crystal & functional & remark & total dielectric constant (electronic + ionic) \\
\hline
amorphous Zr31Ti28Al23Lu18 oxide & r²SCAN & a learned potential made the glass & 19.107 \\
amorphous Zr64Hf36 oxide & r²SCAN & a learned potential made the glass & 21.752 \\
amorphous Al0.41B0.32Si0.2Zn0.07O1.565 & r²SCAN & a learned potential made the glass & 5.63 \\
amorphous B0.51Mg0.26Si0.13Ca0.1O1.385 & r²SCAN & a learned potential made the glass & 6.397 \\
amorphous Ta0.55Si0.45O2.275 & r²SCAN & a learned potential made the glass & 9.313 \\
amorphous As36Ge11Se53 & r²SCAN & a learned potential made the glass & 10.871 \\
amorphous Al64P25B11 oxide & r²SCAN & a learned potential made the glass & 6.280 \\
amorphous B0.67Al0.18Si0.15O1.575 & r²SCAN & a learned potential made the glass & 4.360 \\
amorphous La0.61Hf0.39OxNy (N/(N+O) = 0.28) & r²SCAN & a learned potential made the glass & 24.9 \\
amorphous Ta71Sc29 oxide & r²SCAN & a learned potential made the glass & 17.974 \\
amorphous Hf0.45Al0.26Nb0.23Si0.06O1.985 & r²SCAN & a learned potential made the glass & 15.764 \\